r²SCAN run on monoclinic Ni6Cu3Zn (Cm) finished: partial DOS of Ni 3d states at EF per eV and Ni atom = 1.07, partial DOS of Cu 3d states at EF per eV and Cu atom = 0.17, partial DOS of Zn 3d states at EF per eV and Zn atom = 0.010
r²SCAN run on RbNa2B6O10Br (Pnma) finished: conduction-band density-of-states effective mass = 0.54 m_e, effective density of states for electrons at T = 300 K = 9.8e+18 cm^-3, energy separation between the two lowest conduction bands = 0.60 eV, effective mass of holes = 28 m_e, hole DOS mass mdh = 18 m_e, effective valence band density of states (300 K) = 1.9e+21 cm^-3
r²SCAN+rVV10 run on orthorhombic La4SbS3 (Pmmm) finished: mean interband ε″ (800–2500 nm) = 7.0
r²SCAN run on tetragonal Mn2Fe2NiIrGa2 (P-4m2) finished: ⟨V_Bader⟩(Mn) = 10.5 Å³, ⟨V_Bader⟩(Fe) = 11.7 Å³, ⟨V_Bader⟩(Ni) = 12.7 Å³, ⟨V_Bader⟩(Ir) = 19.8 Å³, ⟨V_Bader⟩(Ga) = 12.1 Å³
r²SCAN+rVV10 run on monoclinic Ba3Au2As4 (C2/m) finished: elastic constant C46 = 0.4 GPa
r²SCAN run on orthorhombic HfCrP (Pnma) finished: average QTAIM charge of Hf = 1.44 e, average QTAIM charge of Cr = 0.41 e, average QTAIM charge of P = -1.85 e
an estimate of the branch point (r²SCAN+rVV10) run on Cd6OS5 (P-4m2) finished: branch-point energy relative to the valence band maximum = 1.53 eV
r²SCAN run on orthorhombic ThGe2 (Cmcm) finished: ratio of absorption cross-section to particle volume for a small sphere suspended in water at wavelengths of 400 to 700 nm = 14 μm²/μm³, ratio of absorption cross-section to particle volume for a small sphere suspended in water at wavelengths of 700 to 1350 nm = 4.8 μm²/μm³
r²SCAN run on trigonal La6Ga24Sb29 (P-3m1) finished: B0 = 51 GPa
HSE06 + spin-orbit coupling run on AlSb/In0.5Al0.5As0.5Sb0.5 heterojunction on AlSb(001) finished: conduction band offset (In0.5Al0.5As0.5Sb0.5 relative to AlSb) = -0.612 eV, valence band offset (AlSb relative to In0.5Al0.5As0.5Sb0.5) = 0.022 eV, calculated band gap of AlSb = 1.543 eV, calculated band gap of In0.5Al0.5As0.5Sb0.5 = 0.953 eV
r²SCAN+U+rVV10 run on trigonal Mg2CoI6 (P-31m) finished: magnitude of the Co spin magnetic moment with spin-orbit coupling = 2.64 μB
AMSET in r²SCAN with spin-orbit coupling run on Cd4TeSe3 (P-43m), temperature: 300, carriers: electrons, doping: 18 finished: AMSET-calculated electron mobility μe at 300 K = 581 cm²/Vs, AMSET Seebeck coefficient at 300 K and an electron concentration of 10¹⁸ cm⁻³ = -196 μV/K, (S²σ)_max (n-type, T = 300 K, AMSET) = 5.3 μW/(cm K²)
r²SCAN+U run on Ruddlesden-Popper Sr3Mn2O7, at a temperature of 300 K finished: median MFP of heat-carrying phonons = 32 nm, median vg of heat-carrying phonons = 3.7 km/s, thermal-conductivity-weighted median phonon lifetime = 8.8 ps
r²SCAN+rVV10 run on monoclinic CdSnSbAs (Cc), (001) face, SbAs-terminated, with CdSn beneath and, on the other side, CdSn-terminated, with SbAs beneath finished: mean surface energy γ = 0.77 J m⁻², azimuthally averaged mean surface stress (tensile > 0) = 0.7 N/m
r²SCAN run on tetragonal Ca2ScPt7Ge3 (I-4m2) finished: interband ε2 at 0.5 eV = 53, interband ε2 at 0.75 eV = 43, interband ε2 at 1 eV = 35, interband ε2 at 1.25 eV = 33, interband ε2 at 1.5 eV = 32, interband ε2 at 2 eV = 24
r²SCAN run on orthorhombic InNbO4 (Pnc2) finished: In a-axis RMS displacement at 298 K = 0.062 Å, rms displacement of In along the b axis at 298 K = 0.067 Å, rms displacement of In along c at 298 K = 0.068 Å, Nb a-axis RMS displacement at 298 K = 0.058 Å, rms displacement of Nb along the b axis at 298 K = 0.059 Å, rms displacement of Nb along c at 298 K = 0.063 Å
r²SCAN + spin-orbit coupling run on orthorhombic MgPdPt2O6 (Cmmm) (remark: The undoped crystal's own electrons and holes change the coefficient by 10 μV/K or more up to 10¹⁹ per cm³ at 900 K, and the second set's often at heavier doping and lower temperature too. Those values hang on the gap, and on giving electrons and holes the same relaxation time. r2SCAN usually makes a gap too narrow. HSE06 gives these bands a gap of 2.18 eV) finished: thermopower of the undoped material at 600 K assuming DOS-proportional scattering = 486 μV/K, thermopower of the undoped material at 900 K assuming DOS-proportional scattering = 420 μV/K
GGA-PBEsol run on Ta3Pt4 (I4/mmm) finished: mean atomic volume = 16.2 Å³ per atom
r²SCAN+U run on pyrochlore Lu2Ge2O7, temperature: 300 finished: c-axis lattice thermal conductivity at 300 K from the Boltzmann transport equation with r2SCAN+U = 4.17 W/m·K
HSE06 + spin-orbit coupling run on calcium ferrite-type MgAl2O4, hole transport finished: Seebeck coefficient α for a doping density of 1e+18/cm³ at 300 K = 746 μV/K, Seebeck coefficient α for a doping density of 1e+19/cm³ at 300 K = 548 μV/K, Seebeck coefficient α for a doping density of 1e+20/cm³ at 300 K = 352 μV/K, Seebeck coefficient α for a doping density of 1e+21/cm³ at 300 K = 168 μV/K
SevenNet-0 (machine-learned potential) run on orthorhombic Co2PtCu3 (Amm2) finished: B0 = 159 GPa
r²SCAN+rVV10 run on monoclinic CaY2Te2Se2 (P2/m), (001) face, terminated by a half-occupied layer of Ca, with Te beneath, from the bulk band edges finished: surface electron affinity χ = 2.25 eV
r²SCAN+rVV10 run on ZrTaO4 (P21/c) finished: ρ = 7.59 g/cc, energy above the convex hull of competing phases = 124 meV atom⁻¹, atomization energy per atom = 7.53 eV per atom, DOS at the Fermi level = 0.49 per eV per atom
r²SCAN run on trigonal CaMnSbO6 (P-31c) finished: T_Curie = 304 K, TMF = 387 K, Curie–Weiss θ = 387 K, magnon energy bandwidth = 136 meV
GGA-PBEsol run on monoclinic Zn4SeS2Te (Cm), +1.2% [100] uniaxial strain finished: calculated energy band gap = 0.63 eV
r²SCAN+rVV10 shifted to the HSE06 gap run on rhombohedral LiTl4I5 (R-3m) finished: ordinary index no at 589 nm (E ⊥ c) = 2.49, refractive index along the c axis at 589 nm = 2.64
HSE run on orthorhombic Na2PbO2 (Pbcn) finished: calculated energy band gap = 3.30 eV
r²SCAN run on interface between ZrGa and CdSe (0001) finished: interfacial energy per unit area (γ_int) = -0.95 J m⁻²
r²SCAN run on tetragonal Mg4Rh3Ag (I4/mmm) finished: partial DOS of Rh 4d states at EF per eV and Rh atom = 0.35, partial DOS of Ag 4d states at EF per eV and Ag atom = 0.019
r²SCAN run on PuRu3B2 (P6/mmm), (0001) surface, ending in PuB2 over 3 Ru and, on the other side, ending in 3 Ru over PuB2 finished: mean surface energy γ = 2.66 J m⁻², azimuthally averaged mean surface stress (tensile > 0) = 1.0 N/m
r²SCAN+rVV10 shifted to the HSE06 gap run on hexagonal PF5 (P6_3/mmc) finished: RI (long-wavelength limit) = 1.36, high-frequency dielectric constant ε∞ = 1.85, refractive index at 589 nm = 1.36, double refraction at long wavelengths = 0.001, birefringence at a wavelength of 589 nm = 0.001, νd = 150
r²SCAN run on monoclinic YRuSi2 (P2_1/m) (remark: metallic, and in good metals electrons carry most of the heat) finished: B/G = 2.15, longitudinal wave velocity = 6.26 km/s, transverse elastic wave velocity vt = 3.35 km/s, average elastic wave velocity vm = 3.74 km/s, Debye temp. = 428 K, minimum lattice contribution to the thermal conductivity = 1.1 W/m·K